compound; space group; case; method; κ_L along a in a single 100 nm grain [W/(m K)]; grain-interior phonon thermal conductivity parallel to b at 100 nm grain size [W/(m K)]; κ_L along c in a single 100 nm grain [W/(m K)]
Li4TiO4; Cmcm; at 600 K; r2SCAN; 4.2; 3.5; 4.7
BaMn₂V₂O₈; I4₁/acd; T = 300 K; r2SCAN+U; 1.4; 1.4; 2.2